Simulation summary

Crystal; Space group; Method; Volume [Å³ per atom]
RaYb2CoO5; Immm; r2SCAN+U; 13.7
aluminum sulfide; R-3c; HSE06; 17.1
AuGe; Fddd; r2SCAN; 19.0
Y5Zn4In; P4/mmm; r2SCAN; 23.4
YGaN2; Pmc21; r2SCAN; 14.4
manganese(III) sulfate; P21/c; r2SCAN+U; 12.1
RbYCuBr6; P1; r2SCAN+rVV10; 33.9
Ba3SrMg2; P4mm; r2SCAN; 49.0